Computed values

When B2 IrAl [Pm-3m] is calculated with MACE-MPA-0 (machine-learned potential), the volume of the conventional unit cell is 27.26 Å³ and the number of formula units Z is 1.

When Sn5Si [No. 156] is calculated with DFT (PBE), the unit cell volume is 205.4 Å³, the number of atoms in the cell is 6 and the volume per atom is 34.23 Å³.

We ran PBE+D3 on InN [F-43m] and found that its volume of the conventional unit cell is 125.9 Å³ and its number of atoms in the cell is 8.

When CaAl2ZrO6 [No. 155] is calculated with DFT (PBE), the unit-cell volume (hexagonal axes) is 304.4 Å³ and the number of formula units Z is 3.